Q: What does HSE give for triclinic SnCu<sub>2</sub>BeSeS<sub>3</sub> (space group P1, No. 1)?
A: The unit cell volume is 154.6 Å³ and the number of formula units Z is 1.

Q: What does r2SCAN+rVV10 give for monoclinic Ag<sub>2</sub>NaSbS<sub>3</sub> (space group Cc, No. 9)?
A: The unit cell volume (Z = 4) is 628.3 Å³ and the volume per atom is 22.44 Å³.

Task: estimate the rev-vdW-DF2 result for NbMo3S2Se6 (space group P-6m2).
Answer: unit cell volume 241.9 Å³, number of atoms in the cell 12 and volume per atom 20.16 Å³

Q: What does B1WC give for cubic strontium tin selenide Sr<sub>3</sub>SnSe (space group Pm-3m, No. 221)?
A: The unit cell volume is 188.6 Å³, the number of formula units Z is 1 and the volume per atom is 37.71 Å³.

Q: What does r2SCAN+U give for MnSi2O5 (space group C2/c)?
A: The unit cell volume is 310.7 Å³, the number of atoms in the cell is 32 and the volume per atom is 9.710 Å³.

Task: estimate the GGA-PBE result for cubic MgAg<sub>2</sub>Au intermetallic (space group Fm-3m, No. 225).
Answer: unit cell volume (Z = 4) 287.3 Å³

Q: What does MACE-MPA-0 (a learned potential that was trained on PBE), at its own relaxed structure and not DFT's give for monoclinic yttrium chloride (YCl<sub>3</sub>) (space group C2/m, No. 12)?
A: The unit cell volume is 590.4 Å³, the number of atoms in the cell is 16 and the volume per atom is 36.90 Å³.

Task: estimate the r²SCAN result for rhombohedral KSn<sub>2</sub>P<sub>3</sub>O<sub>12</sub> (space group R-3, No. 148).
Answer: unit cell volume (hexagonal axes, 108 atoms) 1433 Å³

Q: What does r²SCAN give for Ba2BN2H3 (space group P3m1)?
A: The unit cell volume (Z = 1) is 150.5 Å³ and the volume per atom is 18.81 Å³.

Task: estimate the r2SCAN+U result for orthorhombic cesium cobalt oxide Cs<sub>5</sub>Co<sub>2</sub>O<sub>7</sub> (space group Cmce, No. 64).
Answer: unit cell volume (Z = 4) 1326 Å³ and volume per atom 23.67 Å³

Task: estimate the GGA-PBEsol result for monoclinic Ta<sub>2</sub>VCrCo<sub>2</sub> intermetallic (space group C2/m, No. 12).
Answer: unit cell volume (Z = 2) 156.8 Å³ and volume per atom 13.07 Å³

Task: estimate the r²SCAN result for trigonal ZrBaSb<sub>2</sub>O<sub>8</sub> (space group P-3m1, No. 164).
Answer: unit cell volume (12 atoms) 216.1 Å³